WC predicts that MgGeP₂O₈ (space group C2/m, #12) (remark: doubtful: it includes the strain energy of another functional's geometry) has a ΔHf of -2.15 eV/atom.